Computed values

Formula & Symmetry & Method & Result \\
\hline
Rb$_2$PdF$_6$ & P6$_3$mc & r²SCAN & shear modulus 12.5 GPa; Young's modulus 32.1 GPa; Poisson ratio 0.28; density 4.35 g/cm³; hydrostatic bulk modulus 24.7 GPa; universal anisotropy index 0.04 \\
Ba2SbAs & Cm & r²SCAN+rVV10 & shear modulus 18.0 GPa; Young's modulus 45.9 GPa; Poisson ratio 0.28; density 5.39 g/cm³; hydrostatic bulk modulus 34.2 GPa; universal anisotropy index 1.0 \\
CeSb & Fm-3m & r²SCAN & shear modulus 33 GPa; Young's modulus 82 GPa \\
LiNbIrIn & F-43m & r²SCAN & shear modulus 75.8 GPa; Young's modulus 198 GPa; Poisson ratio 0.30; density 10.7 g/cm³; hydrostatic bulk modulus 167 GPa; universal anisotropy index 0.61 \\
Ti$_3$Rh$_5$ & Pbam & r²SCAN & shear modulus 75.8 GPa; Young's modulus 204 GPa; Poisson ratio 0.35; density 9.52 g/cm³; hydrostatic bulk modulus 225 GPa; universal anisotropy index 0.58 \\
V2NiCuSi2 & Pmc21 & r²SCAN & shear modulus 84 GPa; Young's modulus 213 GPa \\
CrZn$_2$Ga & P4/mmm & r²SCAN & shear modulus 66.8 GPa; Young's modulus 163 GPa; Poisson ratio 0.22; density 7.32 g/cm³; hydrostatic bulk modulus 96.7 GPa; universal anisotropy index 0.09 \\
BiAlO$_4$ & Cmmm & r²SCAN & shear modulus 101 GPa; Young's modulus 259 GPa; Poisson ratio 0.28; density 7.44 g/cm³; hydrostatic bulk modulus 193 GPa; universal anisotropy index 1.5 \\
copper titanate (CuTiO$_3$) & P-1 & r²SCAN & shear modulus 63.9 GPa; Young's modulus 164 GPa; Poisson ratio 0.29; density 5.03 g/cm³; hydrostatic bulk modulus 91.3 GPa; universal anisotropy index 3.2 \\
BaGa$_2$Si$_2$O$_8$ & C2/c & r²SCAN & shear modulus 32.8 GPa; Young's modulus 87.0 GPa; Poisson ratio 0.33; density 3.99 g/cm³; hydrostatic bulk modulus 82.9 GPa; universal anisotropy index 0.72 \\
Ba$_2$SrNiNb$_2$O$_9$ & P-3m1 & r²SCAN & shear modulus 85 GPa; Young's modulus 215 GPa \\
LaTiPO & P4/nmm & r²SCAN & shear modulus 42.6 GPa; Young's modulus 110 GPa; Poisson ratio 0.29; density 5.14 g/cm³; hydrostatic bulk modulus 87.9 GPa; universal anisotropy index 0.28 \\
MnAsSe & P2$_1$/c & r²SCAN & shear modulus 28.5 GPa; Young's modulus 75.1 GPa; Poisson ratio 0.32; density 5.51 g/cm³; hydrostatic bulk modulus 67.2 GPa; universal anisotropy index 0.31 \\
WPd$_5$Cu$_4$ & P4/mmm & r²SCAN & shear modulus 65.6 GPa; Young's modulus 176 GPa; Poisson ratio 0.35; density 11.8 g/cm³; hydrostatic bulk modulus 189 GPa; universal anisotropy index 2.4 \\
La$_2$Co$_4$Ge$_3$P & P4mm & r²SCAN & shear modulus 64.3 GPa; Young's modulus 161 GPa; Poisson ratio 0.25; density 7.54 g/cm³; hydrostatic bulk modulus 108 GPa; universal anisotropy index 0.49 \\
V$_5$CrRu$_4$ & P4/mmm & r²SCAN & shear modulus 105 GPa; Young's modulus 271 GPa; Poisson ratio 0.29; density 8.92 g/cm³; hydrostatic bulk modulus 214 GPa; universal anisotropy index 0.05 \\
Rh$_3$CuAl$_4$ & Pmmm & r²SCAN & shear modulus 68.9 GPa; Young's modulus 185 GPa; Poisson ratio 0.34; density 7.56 g/cm³; hydrostatic bulk modulus 191 GPa; universal anisotropy index 4.4 \\
MgAgAu2Zn2 & P-3m1 & r²SCAN & shear modulus 35.9 GPa; Young's modulus 96.5 GPa; Poisson ratio 0.34; density 11.1 g/cm³; hydrostatic bulk modulus 101 GPa; universal anisotropy index 0.30 \\
NiRhBi$_4$ & P2/m & r²SCAN & shear modulus 33 GPa; Young's modulus 87 GPa \\
Cr$_3$Ti$_2$WO$_{16}$ & P-1 & r²SCAN+rVV10 & shear modulus 34 GPa; Young's modulus 78 GPa \\
anti-Ruddlesden-Popper Sr$_4$P$_2$O & - & r²SCAN & shear modulus 37 GPa; Young's modulus 90 GPa \\
BaPd$_2$GeAs & I4/mmm & r²SCAN & shear modulus 35.8 GPa; Young's modulus 93.7 GPa; Poisson ratio 0.31; density 7.84 g/cm³; hydrostatic bulk modulus 81.9 GPa; universal anisotropy index 0.22 \\
Au$_4$InSnSb$_2$ & I4/mmm & r²SCAN & shear modulus 14.1 GPa; Young's modulus 40.1 GPa; Poisson ratio 0.42; density 11.4 g/cm³; hydrostatic bulk modulus 84.1 GPa; universal anisotropy index 36 \\
Sr$_3$Mg$_2$In$_7$ & R-3m & r²SCAN & shear modulus 22.1 GPa; Young's modulus 56.1 GPa; Poisson ratio 0.27; density 5.53 g/cm³; hydrostatic bulk modulus 40.6 GPa; universal anisotropy index 0.03 \\